Re5Ta2 (C2/m) was studied in HSE06, where its cell volume equals 216.3 Å³ and its number of atoms in the cell equals 14.
Within r²SCAN0, AsBa2Cl (P4/mmm) is found to have a conventional cell volume (4 atoms) of 143.8 Å³ and a volume per atom of 35.95 Å³.